First-principles data

Compound; Space group; Method; Result
LiCd₂GaTe₄; I4̄; MACE-MPA-0 (machine-learned potential); unit cell volume (16 atoms) 536.1 Å³
Cs₂LiIrCl₆; Fm3̄m; PET-MAD-S 1.6 (machine-learned potential); unit cell volume (Z = 4) 1028 Å³
Ga₂CO; P3m1; PBEsol; "unit cell volume 49.32 Å³; number of formula units Z 1"
Ge₅Si; Imm2; MACE-MPA-0 (machine-learned potential); "unit cell volume 273.2 Å³; number of formula units Z 2; volume per atom 22.76 Å³"
InGaAl2P4; P1; LDA; "unit cell volume 167.9 Å³; number of formula units Z 1"
TaO; P4/nmm; r2SCAN; "unit cell volume 45.94 Å³; number of atoms in the cell 4"
Cs₃La₃S₃Te₂Se; Cm; HSE06; "unit cell volume 880.1 Å³; number of atoms in the cell 24"
Na₂MgZrSe₄; P2/m; SevenNet-l3i5 (machine-learned potential); "unit cell volume (8 atoms) 188.4 Å³; volume per atom 23.56 Å³"
ordered Sr₀.₅Ca₁.₅P; R3̄m; r2SCAN+rVV10; unit cell volume (hexagonal axes, 36 atoms) 1313 Å³
Ta₂Nb₃V; R3̄m; r2SCAN-L; unit cell volume (hexagonal axes, 18 atoms) 319.0 Å³
BaTbMn₂O₅; P4/mmm; r2SCAN; "unit cell volume 115.9 Å³; number of formula units Z 1"
Sr₂SeI₂; R3̄m; r2SCAN+rVV10; unit cell volume (hexagonal axes, Z = 3) 577.6 Å³
C₁₆H₁₄; C2/c; r2SCAN+rVV10; unit cell volume (Z = 4) 951.6 Å³
Y₂S₂Te; I4₁md; revTPSS; "unit cell volume 747.3 Å³; number of atoms in the cell 20"
Hg₂AuBi; F4̄3m; PET-OMat-S (machine-learned potential); unit cell volume (Z = 4) 392.9 Å³
RhTeCl; C2/m; r2SCAN+D3(BJ); "unit cell volume 279.0 Å³; number of atoms in the cell 12"